When SnRuSc (space group #189) is calculated with r²SCAN, the cell volume (9 atoms) is 166.9 Å³.

When K5H4F (space group #12) is calculated with PET-MAD-S 1.6 (machine-learned potential), the cell volume (Z = 2) is 427.9 Å³ and the volume per atom is 21.40 Å³.

When Pt3Cd (space group Cmmm) is calculated with r²SCAN, the cell volume (8 atoms) is 128.0 Å³.

We ran r²SCAN on SiGe2N4 (space group #122) and found that its cell volume is 298.6 Å³ and its number of atoms in the cell is 28.

We ran r²SCAN+rVV10 on Hf5Ge3C (space group #193) and found that its cell volume (18 atoms) is 303.7 Å³.

When TlCuSO5H (space group #11) is calculated with r²SCAN+U+rVV10, the cell volume is 225.2 Å³ and the number of atoms in the cell is 18.

We ran PET-OMAD-S (machine-learned potential) on Al2CuAgSe4 (space group #121) and found that its cell volume is 362.0 Å³, its number of atoms in the cell is 16 and its volume per atom is 22.63 Å³.

We ran r²SCAN on ZnAu2Ag (space group #59) and found that its cell volume (8 atoms) is 132.4 Å³.

We ran r²SCAN on wurtzite lithium chloride and found that its cell volume (4 atoms) is 81.80 Å³ and its volume per atom is 20.45 Å³.

When paramelaconite (Cu4O3) is calculated with r²SCAN, the cell volume (28 atoms) is 331.0 Å³.

We ran BLYP on silver aluminum oxide (space group #122) and found that its cell volume (Z = 4) is 216.5 Å³.

When Ta2Se5 (space group #139) is calculated with PET-MAD-S 1.6 (machine-learned potential), the cell volume (14 atoms) is 546.0 Å³ and the volume per atom is 39.00 Å³.

We ran r²SCAN+rVV10 on Zn6Pt2Ni4Sr3 (space group #139) and found that its cell volume (30 atoms) is 536.1 Å³.

When MoZrSi (space group #62) is calculated with SevenNet-l3i5 (machine-learned potential), the cell volume is 204.5 Å³ and the number of formula units Z is 4.

We ran r²SCAN+rVV10 on GaCuSeS (space group #24) and found that its cell volume (16 atoms) is 318.2 Å³.

We ran PBEsol on In2Al3N5 (space group #71) and found that its cell volume is 203.3 Å³, its number of formula units Z is 2 and its volume per atom is 10.16 Å³.